Calculated properties

crystal & symmetry & functional & remark & result \\
\hline
GeMgNi$_{2}$ & No. 194 & r²SCAN & - & E$_{form}$ -0.30 eV/atom \\
As$_{2}$PtSr$_{2}$ & No. 12 & r²SCAN+rVV10 & metallic, and in good metals electrons carry most of the heat & electronic contribution to the thermal conductivity (WF law, PBEsol, 300 K) 8.0 W m-1 K-1; ratio of bulk to shear moduli (K/G) 1.84; longitudinal wave velocity 3.94 km s⁻¹; v$_{t}$ 2.21 km s⁻¹; average speed of sound 2.46 km s⁻¹; θ$_{Debye}$ 249 K; minimal lattice thermal conductivity (k$_{min}$) 0.54 W m-1 K-1 \\
Na3As-type trirubidium antimonide & - & r²SCAN+rVV10 & - & bandgap pressure coefficient α$_{P}$ 79.9 meV/GPa; calculated bandgap volume deformation potential α$_{V}$ -0.96 eV; calculated derivative of the smallest direct gap with respect to ln V -1.35 eV; B 12.0 GPa \\
C$_{14}$H$_{12}$O$_{5}$S & No. 2 & r²SCAN+rVV10 & - & n-type DOS effective mass 13 m0; N$_{C}$ (300 K) 1.1e+21 per cm³; energy distance from the lowest conduction band to the next 0.02 eV; hole effective mass 27 m0; hole DOS mass m$_{dh}$ 11 m0; effective density of states in the valence band at 300 K 9.5e+20 per cm³ \\